When Rb$_{2}$KLuI$_{6}$ in Fm$\bar{3}$m, #225 is calculated with r2SCAN+rVV10, the formation energy per atom is -1.58 eV atom⁻¹.